Simulation summary

AgBa₂O₆W [#12] was studied in r2SCAN meta-GGA, where its Ag spin moment magnitude (with SOC) equals 0.39 μ_B.
Ni₃Pt [#123] was studied in r2SCAN meta-GGA, where its Ni spin moment magnitude (with SOC) equals 0.83 μ_B, its Pt spin moment magnitude (with SOC) equals 0.28 μ_B and its total spin magnetization with SOC equals 2.56 μB per formula unit.
MgSnVF6 [P-31c] was studied in r2SCAN+U, where its V spin moment magnitude (with SOC) equals 2.28 μ_B and its total spin magnetization with SOC equals 3.00 μB per formula unit.
Within r2SCAN meta-GGA, VPt5 [Cmmm] is found to have a V spin moment magnitude (with SOC) of 1.40 μ_B and a total spin magnetization with SOC of 1.34 μB per formula unit.